Simulation summary

- Cu3IrLa2 in Fmmm, no. 69: r2SCAN meta-GGA C_abs/V of a small sphere in water (400–700 nm) 15 μm²/μm³, C_abs/V of a small sphere in water (700–1350 nm) 6.2 μm²/μm³
- IrTm3 in Pnma, no. 62: r2SCAN meta-GGA C_abs/V of a small sphere in water (400–700 nm) 17 μm²/μm³, C_abs/V of a small sphere in water (700–1350 nm) 6.4 μm²/μm³
- AuMg2 in P-62m, no. 189: r2SCAN meta-GGA C_abs/V of a small sphere in water (400–700 nm) 12 μm²/μm³, C_abs/V of a small sphere in water (700–1350 nm) 2.6 μm²/μm³
- CaPtSi2 in Cmcm: r2SCAN meta-GGA C_abs/V of a small sphere in water (400–700 nm) 16 μm²/μm³, C_abs/V of a small sphere in water (700–1350 nm) 7.3 μm²/μm³
- As4Sc3Y in Cmmm, no. 65: r2SCAN meta-GGA C_abs/V of a small sphere in water (400–700 nm) 12 μm²/μm³, C_abs/V of a small sphere in water (700–1350 nm) 3.7 μm²/μm³
- Eu3TaAs3O in Pnma: r2SCAN+rVV10 C_abs/V of a small sphere in water (400–700 nm) 10 μm²/μm³, C_abs/V of a small sphere in water (700–1350 nm) 5.5 μm²/μm³
- Ba3SrNi in Pm-3m: r2SCAN meta-GGA C_abs/V of a small sphere in water (400–700 nm) 39 μm²/μm³, C_abs/V of a small sphere in water (700–1350 nm) 8.0 μm²/μm³
- Au3Pd3Zr in P6_3/m, no. 176: r2SCAN meta-GGA C_abs/V of a small sphere in water (400–700 nm) 14 μm²/μm³, C_abs/V of a small sphere in water (700–1350 nm) 4.3 μm²/μm³
- ErPd2Si2 in I4/mmm, no. 139: r2SCAN meta-GGA C_abs/V of a small sphere in water (400–700 nm) 27 μm²/μm³, C_abs/V of a small sphere in water (700–1350 nm) 5.7 μm²/μm³
- SrPd2Ge in Pnma: r2SCAN meta-GGA C_abs/V of a small sphere in water (400–700 nm) 19 μm²/μm³, C_abs/V of a small sphere in water (700–1350 nm) 8.2 μm²/μm³
- Au2Pd7Y3 in R-3m, no. 166: r2SCAN meta-GGA C_abs/V of a small sphere in water (400–700 nm) 17 μm²/μm³, C_abs/V of a small sphere in water (700–1350 nm) 4.5 μm²/μm³
- FeMn4V3 in P4/mmm, no. 123: r2SCAN meta-GGA C_abs/V of a small sphere in water (400–700 nm) 9.9 μm²/μm³, C_abs/V of a small sphere in water (700–1350 nm) 5.8 μm²/μm³
- B6Ta5 in Cmmm, no. 65: r2SCAN meta-GGA C_abs/V of a small sphere in water (400–700 nm) 15 μm²/μm³, C_abs/V of a small sphere in water (700–1350 nm) 5.1 μm²/μm³
- Ir2RuTi3 in P4/mmm, no. 123: r2SCAN meta-GGA C_abs/V of a small sphere in water (400–700 nm) 7.9 μm²/μm³, C_abs/V of a small sphere in water (700–1350 nm) 4.9 μm²/μm³
- As3AuBa2 in Fmmm, no. 69: r2SCAN+rVV10 C_abs/V of a small sphere in water (400–700 nm) 13 μm²/μm³, C_abs/V of a small sphere in water (700–1350 nm) 4.4 μm²/μm³
- LuCoIr2B2 in Cmmm: r2SCAN meta-GGA C_abs/V of a small sphere in water (400–700 nm) 14 μm²/μm³, C_abs/V of a small sphere in water (700–1350 nm) 4.5 μm²/μm³